| Compound | Symmetry | System | Functional | Remark | Result |
|---|---|---|---|---|---|
| Zr2VPt9 | P4/mmm | - | r²SCAN | - | site-resolved magnetic moment (V) 1.78 μB |
| amorphous In46Zn33Sn21 oxide | - | - | r²SCAN+rVV10 | a learned potential made the glass | density 6.506 g/cm^3; Young's modulus of elasticity 110.442 GPa; average cation CN 5.213; avg. bond length 2.092 Å; energy of formation from the elements -1.718 eV per atom |
| NaGa2PaCl8 | P2/m | - | HSE06 | - | computed single-layer band gap 2.02 eV |
| C15H17Cl2NO | Cc | - | r²SCAN+rVV10 | - | absolute value of eQV_zz/h at the nitrogen nucleus 5.92 MHz; highest ν_NQR(N) 4.60 MHz |
| NaBaFe2F9 | P21/c | - | HSE06 | - | ε_∞ 2.36; refractive index 1.54; linear birefringence 0.015; reflectivity below the band gap 0.045; optical polarizability 13.0 Å³ per formula unit |
| SrSnTe2 | C2/m | - | r²SCAN | - | density 5.42 g/cm^3; energy relative to the most stable decomposition products 42 meV atom⁻¹; atomization energy per atom 3.51 eV per atom |
| TaMo3 | P21/m | - | r²SCAN | - | D(E_F) with spin-orbit interaction 0.39 per eV per atom |
| CaPr2Te4 | I-42d | (001) surface plane | r²SCAN+rVV10 | about 0.5 eV less on a face of like energy; 4f levels left out | surface electron affinity (semilocal DFT) 3.29 eV; surface semilocal ionization energy 4.69 eV |
| Sc2Co12P7 | P-6 | - | r²SCAN | - | density 7.08 g/cm^3 |
| CuVO4 | Imma | - | HSE06+SOC | - | thermoelectric power of the undoped crystal at 900 K with density-of-states scattering 730 uV/K |
| KCaMnCl5 | C2/c | - | r²SCAN+U+rVV10 | - | atomic volume 28.9 Å3/atom |
| PdGeO4 | C2/m | interstitial H | r²SCAN+rVV10 with HSE06 band edges | further charges may be stable | zero-phonon line energy E_ZPL for capture of a hole by the defect with charge 0 2.15 eV; reorganisation energy λ for hole capture by a centre of charge 0 0.75 eV; average phonon energy ⟨ħω⟩ for hole trapping at a defect of charge 0 62 meV; lower limit on the Huang–Rhys factor for hole capture by a center of charge 0 12.1; classical barrier for nonradiative hole capture in charge state 0 0.66 eV; luminescence peak if a centre of charge 0 captures a hole radiatively 1.40 eV |
| Na14Cd2O9 | P-3 | Co_Cd | HSE06 | - | (2+/+) double donor level above the valence band 0.13 eV; (2+/+) double donor level below the conduction band 2.75 eV; (+/0) donor level above the valence band 1.71 eV; (+/0) donor level below the conduction band 1.18 eV |
| SrRhGa3 | P63/mmc | - | r²SCAN | - | L* value 76; color coordinate a* 9; CIELAB yellow-blue coordinate b* 3; CIELAB chroma C* 10 |
| Cs4MgBi2 | R-3m | - | HSE06 with spin-orbit coupling | - | computed bandgap energy 0.57 eV |
| La3Au3Bi4 | I-43d | (110) surface plane | r²SCAN | - | surface energy per unit area 0.87 J/m² |